{"compound": "CsCl-type YRh", "method": "DFT (r2SCAN)", "volume of the conventional unit cell (2 atoms) [Å³]": 39.86}
{"compound": "Al4O5", "space_group": "Cmcm", "method": "DFT (PBEsol)", "volume of the conventional unit cell (Z = 4) [Å³]": 370.9}